DFT-PBEsol predicts that monoclinic Ge2TeS3 (#5) (+0.5% uniaxial strain along [010]) has a mean electron effective mass of 0.55 electron masses.

DFT-PBEsol predicts that tetragonal Tl2ZnSnSe4 (#121) (remark: doubtful: the gap is so narrow that the bands may be inverted) has a mean electron effective mass of 0.37 electron masses.

r2SCAN+rVV10 predicts that K2Y2NpSe6 (C2/m) has a mean electron effective mass of 4.90 electron masses.

r2SCAN+rVV10 gives monoclinic SnCl4·5H2O (#15) a mean electron effective mass of 0.85 electron masses.

DFT-PBEsol gives monoclinic SrLiBiTe3 (#11) a mean electron effective mass of 0.19 electron masses.

r2SCAN+U predicts that trigonal Mn2PtO6 (#150) has a mean electron effective mass of 1.90 electron masses.

DFT-r2SCAN predicts that trigonal K3PaSn2O6 (#164) has a mean electron effective mass of 2.40 electron masses.

DFT-r2SCAN gives trigonal Cs6OTe2 (#164) a mean electron effective mass of 0.37 electron masses.

DFT-PBEsol gives tetragonal NaInGeS4 (#82) a mean electron effective mass of 0.36 electron masses.

r2SCAN+rVV10 predicts that trigonal LaH2I (#164) has a mean electron effective mass of 1.10 electron masses.

DFT-PBEsol predicts that pseudobrookite-type Sc2TiO5 (+2.4% biaxial strain in the (001) plane, other dimensions held) (remark: doubtful) has a mean electron effective mass of 3.75 electron masses.

DFT-r2SCAN predicts that orthorhombic In2IrO6 (#58) has a mean electron effective mass of 2.90 electron masses.

DFT-PBEsol gives rhombohedral HgZnO2 (#166) (-0.8% biaxial strain in the (10-10) plane) (remark: doubtful: a label or description may not fit the structure that was computed) a mean electron effective mass of 0.37 electron masses.

mBEEF predicts that tetragonal Ba3SiSe5 (#140) has a mean electron effective mass of 0.54 electron masses.

r2SCAN+D3(BJ)-ATM predicts that orthorhombic C4H11NO2S (#31) (+1.12% shear strain between [100] and [001]) has a mean electron effective mass of 0.99 electron masses.

r2SCAN+rVV10 predicts that trigonal NaTlNpBr6 (#163) has a mean electron effective mass of 17.00 electron masses.

r2SCAN+rVV10 gives triclinic C9H16B9CoP2 (#2) a mean electron effective mass of 4.90 electron masses.

DFT-r2SCAN gives monoclinic BaCrSeO6 (#5) a mean electron effective mass of 20.00 electron masses.

HSE06+SOC gives monoclinic InAsTe3 (#11) a mean electron effective mass of 0.19 electron masses.

DFT-r2SCAN predicts that monoclinic RbBeInF6 (#11) has a mean electron effective mass of 0.73 electron masses.

rSCAN predicts that trigonal BaFeTeO6 (#149) (remark: doubtful) has a mean electron effective mass of 3.38 electron masses.

DFT-r2SCAN predicts that SrCuF4 (Cmc21) has a mean electron effective mass of 10.00 electron masses.

TASK gives trigonal HfZr2SSe5 (#156) a mean electron effective mass of 0.60 electron masses.

r2SCAN+rVV10 predicts that monoclinic C5H12BrNO (#11) has a mean electron effective mass of 1.50 electron masses.

r2SCAN+rVV10 predicts that monoclinic K3NpSb2Se6 (#12) has a mean electron effective mass of 0.70 electron masses.

DFT-r2SCAN predicts that beta-Al2TiO5 (#63) has a mean electron effective mass of 2.58 electron masses.

r2SCAN+rVV10 predicts that triclinic CuGa6Sb7Te8Cl24 (#2) has a mean electron effective mass of 3.80 electron masses.

DFT-r2SCAN gives cubic LiYAuGa (#216) a mean electron effective mass of 0.54 electron masses.

r2SCAN+rVV10 gives tetragonal Li2BaGeTe4 (#121) a mean electron effective mass of 0.32 electron masses.

DFT-PBEsol gives orthorhombic Ba4YAsO8 (#65) (remark: doubtful) a mean electron effective mass of 0.54 electron masses.

DFT-r2SCAN gives orthorhombic MgCd2Zn2O5 (#21) a mean electron effective mass of 0.19 electron masses.

r2SCAN+rVV10 gives monoclinic Tl2CdNpCl8 (#10) a mean electron effective mass of 13.00 electron masses.